Ni2PdPt3 (P4/mmm) was studied in r2SCAN, where its real permittivity ε′ at 633 nm equals -17 and its imaginary permittivity ε″ at 633 nm equals 21.
Within r2SCAN, Ca6BiO8 (Fm-3m) is found to have a real permittivity ε′ at 633 nm of 3.7 and an imaginary permittivity ε″ at 633 nm of 0.03.